Simulation summary

1. BaPtGe3 (space group I4mm): r2SCAN ΔSC 0.041 meV, London penetration depth λL 50 nm, coherence length 2900 nm, phonon-enhanced Sommerfeld coefficient 4.9 mJ/(K² mol of formula units), Fermi-level density of states g(EF) summed over spin 0.30 per eV per atom, ħΩ_p 4.7 eV
2. I4/mmm Na4OI2(001) on I41/amd ZrSiO4(110): r2SCAN+rVV10 ideal work of separation 0.313 J m-2, minimum atom–atom distance between film and substrate 2.48 angstrom, dipole-induced potential shift at the interface -0.344 eV
3. beta-MoGe2, under uniaxial strain of -1.2% in the [100] direction: LDA theoretical Eg 0.00 eV; vs observed: unstrained MoGe2 (phase not stated): band gap 0 eV (metallic, no gap)
4. NdNiGa (space group Pnma, orthorhombic): r2SCAN electron occupation of the 4p subshell per gallium atom 2.3, normalized first moment of the occupied Ga 4p projected density of states about EF -2.29 eV
5. TiPd7 (space group I4/mmm, tetragonal), +1.2% (100) biaxial strain: PET-OMAD-S (machine-learned potential) lowest optical phonon frequency at Γ (imaginary shown as negative) 97.82 cm⁻¹
6. Pd5Sb2 (space group C2/m, monoclinic), Sb-121 Mossbauer data: r2SCAN mean isomer shift δ with respect to InSb 1.49 mm/s
7. Y2Fe2C3 (space group C2/m, monoclinic): r2SCAN EFG Vzz (Y) -7.44 ×10²¹ V/m², EFG asymmetry parameter η at the Y site 0.94, EFG Vzz (Fe) 2.94 ×10²¹ V/m², EFG asymmetry parameter η at the Fe site 0.39
8. (001)-oriented arsenopyrite-type RuSbS surface, outermost layer Sb, subsurface S: r2SCAN scalar surface stress ½ Tr f (positive if tensile) 0.4 N/m